Task: estimate the r2SCAN+U+rVV10 result for CoO$_2$ (P$\bar{3}$1m).
Answer: unit cell volume 198.7 Å³, number of atoms in the cell 12 and volume per atom 16.56 Å³

Task: estimate the MACE-MPA-0 (machine-learned potential) result for O$_3$PbTi (Amm2).
Answer: unit cell volume (10 atoms) 131.1 Å³

Task: estimate the r²SCAN result for Pt6Si5 (P21/m).
Answer: unit cell volume (22 atoms) 336.6 Å³

Q: What does r²SCAN give for CdHg$_3$S$_4$ (R3m)?
A: The unit cell volume (hexagonal axes) is 624.1 Å³, the number of formula units Z is 3 and the volume per atom is 26.01 Å³.

Task: estimate the LDA result for C49 Si$_2$Ti.
Answer: unit cell volume 164.0 Å³ and number of formula units Z 4

Q: What does PBEsol give for Ca4BiS2Cl (I4/mmm)?
A: The unit cell volume (Z = 2) is 411.4 Å³ and the volume per atom is 25.71 Å³.

Q: What does PW91 give for rock-salt AsIn?
A: The unit cell volume is 190.3 Å³ and the number of formula units Z is 4.

Q: What does r2SCAN-L give for AlIn$_2$Pd$_9$ (Immm)?
A: The unit cell volume (24 atoms) is 380.6 Å³.

Task: estimate the PBE result for HfNbC2 (P4/mmm).
Answer: unit cell volume (Z = 1) 47.41 Å³

Task: estimate the PBE+U result for Ca7NiIr2O12 (R32).
Answer: unit cell volume (hexagonal axes) 840.2 Å³ and number of formula units Z 3

Q: What does HSE06 give for AgCuGa2SeSTe2 (P1)?
A: The unit cell volume is 203.4 Å³, the number of atoms in the cell is 8 and the volume per atom is 25.43 Å³.

Q: What does PBE give for Cr3BC2 (P63mc)?
A: The unit cell volume is 114.1 Å³ and the number of atoms in the cell is 12.

Task: estimate the r2SCAN+rVV10 result for VSbP (I4/mmm).
Answer: unit cell volume 231.7 Å³, number of atoms in the cell 12 and volume per atom 19.31 Å³

Q: What does PBEsol give for AgCl$_3$Na$_2$ (C2/m)?
A: The unit cell volume (Z = 2) is 254.9 Å³.

Q: What does MS0 give for AgIrTi$_4$ (P4/mmm)?
A: The unit cell volume is 97.39 Å³, the number of atoms in the cell is 6 and the volume per atom is 16.23 Å³.

Q: What does SevenNet-l3i5 (machine-learned potential) give for Bi$_2$O$_6$PbSn (P4/mmm)?
A: The unit cell volume is 151.7 Å³, the number of formula units Z is 1 and the volume per atom is 15.17 Å³.